{"compound": "CaNiZn", "space_group": "P-62m", "method": "r2SCAN", "conventional cell volume [Å³]": 161.6, "number of atoms in the cell": 9}
{"compound": "Hf2CoZn", "space_group": "P4/mmm", "method": "r2SCAN", "conventional cell volume (Z = 1) [Å³]": 67.40}
{"compound": "KIrO2", "space_group": "P6_3/mmc", "method": "WC", "conventional cell volume [Å³]": 102.0, "number of formula units Z": 2}
{"compound": "Bi2RuAlO6", "space_group": "P4/mmm", "method": "PBE", "conventional cell volume (10 atoms) [Å³]": 118.2}
{"compound": "RDP (RDP)", "space_group": "I-42d", "method": "PBE", "conventional cell volume (32 atoms) [Å³]": 440.0}
{"compound": "KCdPO4", "space_group": "Cc", "method": "r2SCAN", "conventional cell volume (Z = 4) [Å³]": 447.4}
{"compound": "Na2Pd(SeO4)2", "space_group": "P-1", "method": "r2SCAN", "conventional cell volume [Å³]": 193.8, "number of formula units Z": 1}
{"compound": "gamma′-gallium(II) selenide", "method": "rVV10", "conventional cell volume (hexagonal axes, 12 atoms) [Å³]": 309.2, "volume per atom [Å³]": 25.77}
{"compound": "GdN3Se", "space_group": "Pm-3m", "method": "r2SCAN", "conventional cell volume (Z = 1) [Å³]": 56.50}
{"compound": "Ba3SrNb2O9", "space_group": "P-3m1", "method": "PET-MAD-S 1.6 (machine-learned potential)", "conventional cell volume (Z = 1) [Å³]": 234.9, "volume per atom [Å³]": 15.66}
{"compound": "PdPtSe2", "space_group": "P4_2/m", "method": "r2SCAN+rVV10", "conventional cell volume (16 atoms) [Å³]": 314.7}
{"compound": "silver aluminium telluride (AgAlTe2)", "space_group": "Pmn2_1", "method": "r2SCAN", "conventional cell volume (Z = 2) [Å³]": 248.4}
{"compound": "NbWIr6", "space_group": "P-6m2", "method": "r2SCAN", "conventional cell volume (8 atoms) [Å³]": 117.5}
{"compound": "MgRh4Sn2", "space_group": "R-3m", "method": "r2SCAN", "conventional cell volume (hexagonal axes) [Å³]": 350.9, "number of formula units Z": 3}
{"compound": "Th3P4-type trizirconium tetranitride", "method": "SevenNet-l3i5 (machine-learned potential)", "conventional cell volume [Å³]": 316.3, "number of atoms in the cell": 28, "volume per atom [Å³]": 11.30}
{"compound": "CuGa2Te4", "space_group": "P-42m", "method": "PBEsol", "conventional cell volume (Z = 1) [Å³]": 198.7}
{"compound": "gallium(III) chloride (GaCl3)", "space_group": "C2/m", "method": "r2SCAN+D4", "conventional cell volume [Å³]": 465.4, "number of atoms in the cell": 16}
{"compound": "TbCo4B4", "space_group": "P4_2/nmc", "method": "PBE", "conventional cell volume [Å³]": 175.1, "number of atoms in the cell": 18}
{"compound": "YCuS2", "space_group": "R-3m", "method": "r2SCAN+rVV10", "conventional cell volume (hexagonal axes) [Å³]": 225.2, "number of formula units Z": 3}
{"compound": "Sr3Hf2PbO9", "space_group": "P-3m1", "method": "HSE06", "conventional cell volume (Z = 1) [Å³]": 212.3}
{"compound": "ScHfZr2", "space_group": "P4/mmm", "method": "PET-OMat-S (machine-learned potential)", "conventional cell volume [Å³]": 92.23, "number of atoms in the cell": 4}
{"compound": "FrLiHgTeSe", "space_group": "C222_1", "method": "r2SCAN", "conventional cell volume [Å³]": 652.5, "number of atoms in the cell": 20}
{"compound": "HfAsSe", "space_group": "Immm", "method": "r2SCAN+rVV10", "conventional cell volume (12 atoms) [Å³]": 239.3, "volume per atom [Å³]": 19.94}
{"compound": "Rb2PdSeS", "space_group": "C2/m", "method": "HSE06", "conventional cell volume (20 atoms) [Å³]": 564.8}